DFT results

[r²SCAN+rVV10] ordered ZnSe0.25S0.5Te0.25 (space group Pmm2, no. 25) (remark: doubtful): hole eff. mass (directional harmonic avg.) = 0.403 mₑ